DFT results

We ran the Bethe-Salpeter equation for an X-ray absorption spectrum (on r²SCAN's bands) on olivine-type magnesium thioaluminate (element: S, site: S2) (remark: at one of S's 3 sites) and found that its BSE absorption cross-section at the first S K-edge peak is 0.22 Mb.